Within r²SCAN+rVV10, C20H14CdN16S2 [P-1] is found to have a hydrostatic pressure coefficient of the energy gap of 61.9 meV/GPa, a computed band gap volume deformation potential of -1.05 eV, a computed hydrostatic deformation potential of the lowest direct gap (dE/d ln V) of -0.98 eV and a bulk modulus of elasticity of 17.0 GPa. A neutral aluminum vacancy (site 3 of 3) in La2CoAl8 [P4/mmm] (33-atom supercell, referenced to the pure elements) was studied in r²SCAN, where its E_f equals 1.7 eV. Ca2Pd2Pt2As3 [I-4m2] was studied in r²SCAN, where its imaginary part of the dielectric constant due to interband transitions at 3 eV equals 9.5 and its imaginary part of the dielectric constant due to interband transitions at 5 eV equals 5.5. Within r²SCAN+rVV10 with HSE06 band edges, an oxygen substitutional on antimony in CuAu-ordered GaSb0.5As0.5 [P-4m2] (in the growth regime where the defect forms most readily) (remark: further charges may be stable) is found to have an E_form at the VBM (q = +1) of 2.22 eV, an E_form at the VBM (q = -1) of 2.32 eV and an E_form at the VBM (q = -2) of 3.79 eV. Within r²SCAN with HSE06 band edges, oxygen on the nitrogen site in Sr2O(CN2) [R-3m] is found to have a zero-phonon line (ZPL) for hole capture at q = -1 of 2.68 eV and a classical energy barrier for hole capture by multiphonon emission at charge -1 of 0.01 eV. γ-CoV2O6 [P-1] was studied in r²SCAN+U, where its lowest Γ-point optical vibrational wavenumber equals 103 cm⁻¹. hercynite (FeAl2O4) was studied in HSE06, where its heat of formation equals -2.7 eV/atom. Experiment gives FeAl2O4 (Fd-3m) a formation enthalpy of -470 kcal/mol (298 K). HfMnCo2 [Fm-3m] was studied in r²SCAN, where its total DOS at the Fermi energy calculated with SOC equals 0.38 per eV per atom and its cohesive energy E_c including the spin-orbit interaction equals 4.97 eV/atom. Mg5Rh6Si [Cmmm] was studied in r²SCAN, where its mean Bader charge on magnesium atoms equals 1.59 e, its mean Bader charge on rhodium atoms equals -1.42 e and its mean Bader charge on silicon atoms equals 0.58 e. Within r²SCAN+U, SrLa2Mn2O7 [I4/mmm] is found to have a spectral reflectance R(λ) at 450 nm of 9 %, a spectral reflectance R(λ) at 550 nm of 7 %, a spectral reflectance R(λ) at 633 nm of 14 % and a spectral reflectance R(λ) at 650 nm of 15 %. A magnesium vacancy in ordered Mg0.5Zn0.5Se [P3m1] was studied in r²SCAN+rVV10 with HSE06 band edges, where its number of unpaired electrons (q = -1) equals 1 and its number of unpaired electrons (q = -2) equals 0.00. Within HSE06, PtGeSe [P213] is found to have a computed band gap of 1.1 eV.